[r2SCAN] Rb₄SnO₄ (rubidium tin oxide) (P1̄): minimum tin–oxygen bond distance d_min = 1.97 angstrom, minimum rubidium–oxygen bond distance d_min = 2.75 angstrom
[r2SCAN] In2 Li2 S6 Si1 (Cc): position of the strongest Raman peak = 283 cm-1, integrated intensity of the strongest Raman line as a percentage of the total = 7, scattering efficiency of the most intense Raman band = 160 ×10⁻⁹ per cm per sr, Raman efficiency (total) = 2200 ×10⁻⁹ per cm per sr, average ion-clamped dielectric constant = 4.68
[r2SCAN+rVV10 with HSE06 band edges] Al2 Si1 Te1 (I4̄2d), Te monovacancy, growth conditions most conducive to defect formation: defect formation energy with EF halfway between the VBM and CBM = 3.09 eV
[r2SCAN+U] Ni2PdF6 (P-31m): me* (∥ ab) = 4.1 m_0, electron m* (∥ c) = 2.4 m_0
[r2SCAN] Al2 Ir1 Mn2 Ni2 Pt1 (P4̄m2), Ir-193 Moessbauer spectrometry: iridium isomer shift referenced to metallic iridium = 0.47 mm/s
[r2SCAN] Hf₂RhPd₅ intermetallic (Pbam): minimum hafnium–rhodium bond distance d_min = 2.73 angstrom, minimum hafnium–palladium bond distance d_min = 2.78 angstrom, closest Pd–Pd contact distance = 2.78 angstrom
[r2SCAN] La₂Pd₃AgZn₄ intermetallic (P4̄m2): worst-axis resistivity scaling figure of merit ρ0 × λ = 21.5 ×10⁻¹⁶ Ω m²
[r2SCAN+rVV10] Fm-3m SrSe(100) on I4/mmm Ba2SnO4(001): interfacial work of separation = 0.417 J m-2, smallest cross-interface atomic separation = 2.85 angstrom, interface dipole barrier = 1.22 eV
[r2SCAN] CaPtGa₃ intermetallic (Cmcm): worst-axis resistivity scaling figure of merit ρ0 × λ = 24.4 ×10⁻¹⁶ Ω m²
[r2SCAN+rVV10 with HSE06 band edges] Na₂S₅(011) [Pnma]/ZnS(110) [F4̄3m] junction: hole barrier from Na₂S₅ into ZnS = 0.90 eV, electron barrier from ZnS into Na₂S₅ = 0.28 eV
[r2SCAN] Ba₂Zn₅Si₃ (barium zinc silicide) (P4mm): volume-normalised absorption cross-section of a small spherical particle in water over 400–700 nm = 12 μm²/μm³, volume-normalised absorption cross-section of a small spherical particle in water over 700–1350 nm = 5.8 μm²/μm³
[r2SCAN+rVV10 with HSE06 band edges] O3 Pd1 Se1 (C2/m), Nd incorporated on the Pd sublattice, in equilibrium with the competing phases the host would decompose into (remark: further charges may be stable): formation energy at the VBM for charge state +1 = 1.33 eV
[r2SCAN] Zn₃Al₅ intermetallic (P1̄): ε2^inter(0.5 eV) = 251, ε2^inter(0.75 eV) = 151, ε2^inter(1 eV) = 113, ε2^inter(1.25 eV) = 85, ε2^inter(1.5 eV) = 57, ε2^inter(2 eV) = 26
[optB86b-vdW] ZrZnPbAl intermetallic (Pmmm), -0.8% isotropic strain within the (001) plane: D(E) averaged from about 0.2 eV below to about 0.2 eV above EF = 0.450 states/eV per atom
[r2SCAN+rVV10 with HSE06 band edges] Ag1 Ga1 Se4 Si1 (I4̄), Si monovacancy, growth conditions most conducive to defect formation (remark: further charges may be stable): formation energy at the VBM for charge state +3 = 1.47 eV, formation energy at the VBM for charge state +2 = 0.78 eV, formation energy at the VBM for charge state +1 = 1.54 eV, formation energy at the VBM for charge state 0 = 2.33 eV, formation energy at the VBM for charge state -1 = 3.54 eV, formation energy at the VBM for charge state -2 = 5.12 eV
[r2SCAN+rVV10 with HSE06 band edges] As4 Cd1 In4 Se1 (R3m), F incorporated on the Se sublattice, growth conditions most conducive to defect formation (remark: further charges may be stable): defect formation energy with EF halfway between the VBM and CBM = 0.86 eV
[MACE-MPA-0 (machine-learned potential)] Ag1 Na2 Rb1 S1 Se1 (Imm2): lowest optical phonon frequency at Γ (imaginary shown as negative) = -78.51 cm-1
[r2SCAN+U shifted to the HSE06 gap] 2H-AgCoO₂ (P6₃/mmc): no(589 nm) = 2.91, refractive index n in the crystallographic c direction at λ = 589 nm = 2.77
[r2SCAN+U] Co1 O4 Pb1 Si1 (Cc): shear modulus = 30 GPa, Young modulus = 79 GPa
[r2SCAN] Na2Ra4W2O11 (Amm2): principal EFG component Vzz at the Ra site = -17.6 ×10²¹ V/m², Ra quadrupolar asymmetry parameter ηQ = 0.66
[r2SCAN] As2 Ba1 Cu2 Mn1 O2 Sr1 (I4mm): plasma energy ħω_p = 2.62 eV, root-mean-square Fermi velocity = 4.03 ×10⁵ m/s, bulk resistivity × electron mean free path = 30.8 ×10⁻¹⁶ Ω m², ωp,min = 1.11 eV, maximum plasma energy ħω_p = 3.11 eV, best-axis ρλ = 22.4 ×10⁻¹⁶ Ω m²
[HSE06 + SOC] As4 Ge1 Se8 (F4̄3m): Seebeck coefficient S of the undoped material at 600 K = -356 μV K⁻¹, Seebeck coefficient S of the undoped material at 900 K = -251 μV K⁻¹
[HSE06] Hf₅MoN₆ (hafnium molybdenum nitride) (P6̄m2), neutral Hf monovacancy (site 3 of 3), supercell of 48 atoms: D(E) averaged from about 0.4 eV below to about 0.4 eV above EF = 0.274 states/eV per atom
[r2SCAN+U] Rb2YPuO6 (Fm-3m): highest-frequency O NQR line = 0.972 MHz
[r2SCAN] Pd₆Sn₂P (palladium tin phosphide) (P6̄2m): compression modulus = 157 GPa
[HSE06+D3] NiPtS2Br2 (P-3m1), temperature: 300: 4ph share of the total scattering rate of heat-carrying phonons at 300 K (HSE06 phonon BTE) = 7.6 %, cutoff MFP giving half of the total lattice thermal conductivity at 300 K by the BTE with the HSE06 hybrid functional = 113.9 nm
[HSE06] Ba1 N2 O2 Si2 (Pbcn), Si monovacancy: (2−/4−) thermodynamic transition level above the valence band edge = 3.10 eV, (2−/4−) thermodynamic transition level below the conduction band edge = 1.33 eV
[r2SCAN+rVV10] TiC(100) [Fm3̄m] with a Mo₃Ga(100) [Pm3̄n] overlayer: interfacial work of separation = 2.95 J m-2, smallest cross-interface atomic separation = 1.99 angstrom, work function of Mo₃Ga minus that of TiC = -0.490 eV
[r2SCAN+U] Ba₃LaPu₂O₉ (barium lanthanum plutonium oxide) (P3m1): 5p-projected electron count per Ba site in the occupied bands = 5.9, barycentre of the filled part of the Ba 5p band referenced to the valence band edge Ev = -12.57 eV, 5d-projected electron count per La site in the occupied bands = 1.3, barycentre of the filled part of the La 5d band referenced to the valence band edge Ev = -3.10 eV, 4f-projected electron count per La site in the occupied bands = 0.3, barycentre of the filled part of the La 4f band referenced to the valence band edge Ev = -2.12 eV
[r2SCAN+rVV10] K6MnSe4 (P63mc): shear modulus = 10.7 GPa, Young modulus = 27.6 GPa, Poisson's ratio σ = 0.29, crystal density = 2.84 g/cm3, bulk modulus of elasticity = 22.0 GPa, elastic anisotropy index Aᵁ = 0.22
[r2SCAN] Ge2 K6 O7 (P2₁/c): energy above the hull (EAH) = 0.0 meV atom⁻¹, crystal binding energy relative to isolated atoms = 4.06 eV per atom, crystal density = 2.99 g/cm3
[r2SCAN+U+rVV10 shifted to the HSE06 gap] Cl8 Ge2 Mn1 Na1 (P1̄): calculated absorption onset energy minus bandgap = 0.03 eV, direct absorption onset at α = 10 μm⁻¹ = 1.29 eV, direct optical absorption coefficient α at λ = 589 nm = 0.56 per μm, theoretical maximum power conversion efficiency of a 0.5 μm thick solar cell from direct absorption = 26.7 %